At the Boltzmann equation in r²SCAN, with Cd's mass set to 200.6 level, Hg2CdS3 (Cc, monoclinic) (temperature: 300, mass of: Cd, mass: 200.6) shows a relative weight of four-phonon processes in the scattering of heat-conducting phonons at 300 K after changing the mass of one atomic species (r2SCAN Boltzmann transport) of 42.6 %, a phonon MFP at 50% κL accumulation at 300 K from the r2SCAN BTE with the atomic mass of one element modified of 5.6 nm, a BTE-calculated LTC along the a axis at 300 K using r2SCAN with one element assigned a different mass of 0.67 W/mK, a κL along b at 300 K (r2SCAN, phonon BTE, modified mass for one element) of 0.64 W/mK and a phonon thermal conductivity in the c direction at 300 K from the BTE with r2SCAN force constants and one element assigned a different mass of 0.76 W/mK.